* BaGaZn [P6₃/mmc], using the SrZnGa cell parameters: HSEsol (remark: doubtful: it relaxed to a cell whose proportions differ from the given one's by over 8%) lowest ω_opt(Γ) (< 0 if imaginary) 65.10 cm^-1
* MnP-type PdSi [Pnma], -3.6% equibiaxial strain in (100): r2SCAN meta-GGA lowest ω_opt(Γ) (< 0 if imaginary) 91.50 cm^-1
* RbKNaSb [F-43m]: WC lowest ω_opt(Γ) (< 0 if imaginary) 61.48 cm^-1
* Nb2Zn [I4/mmm]: PET-OMat-S (machine-learned potential) lowest ω_opt(Γ) (< 0 if imaginary) 161.5 cm^-1
* AgAuPd [I4mm]: DFT (PBEsol) lowest ω_opt(Γ) (< 0 if imaginary) 93.92 cm^-1, 300 K lattice-scattering resistivity in the basal plane 2.177 micro-ohm cm, phonon contribution to the c-axis resistivity at 300 K 2.563 micro-ohm cm, EPC constant λ 0.115, electron mean free path at 300 K 43.92 nm
* AgLu₂Pd [P4/mmm]: r2SCAN meta-GGA lowest ω_opt(Γ) (< 0 if imaginary) 67.94 cm^-1
* GaH₆Y [R3̄m], +2% equibiaxial strain in (0001): HISS lowest ω_opt(Γ) (< 0 if imaginary) -718.6 cm^-1
* L12 PdCu3 [Pm-3m], at 4.5 GPa: DFT-LDA lowest ω_opt(Γ) (< 0 if imaginary) 162.2 cm^-1
* AgCu₂Pt [P2/m]: MACE-MPA-0 (machine-learned potential) lowest ω_opt(Γ) (< 0 if imaginary) 49.96 cm^-1
* Ta2Se3 [P21/m], +2.4% biaxial strain in the (100) plane: MACE-MPA-0 (machine-learned potential) lowest ω_opt(Γ) (< 0 if imaginary) 58.83 cm^-1
* InGa3PSb2As [Pmm2], -3% uniaxial strain along [001]: DFT (PBEsol) lowest ω_opt(Γ) (< 0 if imaginary) 52.17 cm^-1
* K2MgSnS4 [I-42m]: MACE-MPA-0 (machine-learned potential) lowest ω_opt(Γ) (< 0 if imaginary) 70.83 cm^-1
* PPt₃Y [P4mm]: HSE06 hybrid DFT lowest ω_opt(Γ) (< 0 if imaginary) 76.48 cm^-1
* NiSe₂ [P3̄m1], +2.4% equibiaxial strain in (0001): r2SCAN+D3(BJ) lowest ω_opt(Γ) (< 0 if imaginary) 123.5 cm^-1
* LaPSSc [R3m]: PET-OMAD-S (machine-learned potential) lowest ω_opt(Γ) (< 0 if imaginary) 137.9 cm^-1
* BeBi₄Si₂Zn [I4̄]: PET-MAD-S 1.6 (machine-learned potential) lowest ω_opt(Γ) (< 0 if imaginary) 48.57 cm^-1
* SiW [P2₁3], using the CrSi cell parameters: r2SCAN meta-GGA lowest ω_opt(Γ) (< 0 if imaginary) 141.6 cm^-1
* Zn2BC2 [I4/mmm]: HSE12 lowest ω_opt(Γ) (< 0 if imaginary) 132.8 cm^-1
* In₄N₄SZn [R3m]: BEEF-vdW lowest ω_opt(Γ) (< 0 if imaginary) 42.93 cm^-1
* Mn2CdGe [I4mm]: PET-OMat-S (machine-learned potential) lowest ω_opt(Γ) (< 0 if imaginary) 60.76 cm^-1
* 3R-MoS₂ [R3m], uniaxial [11̄00] strain of +2%, laterally clamped: HSE06+D3 lowest ω_opt(Γ) (< 0 if imaginary) 296.3 cm^-1
* MnPt₂Ti [I4/mmm]: DFT (PBEsol) lowest ω_opt(Γ) (< 0 if imaginary) 104.4 cm^-1
* Al₂As₄BGa [P3m1]: PET-OMAD-S (machine-learned potential) lowest ω_opt(Γ) (< 0 if imaginary) 48.50 cm^-1
* PbSe₃Sn₂ [P3̄m1]: r2SCAN meta-GGA lowest ω_opt(Γ) (< 0 if imaginary) -47.28 cm^-1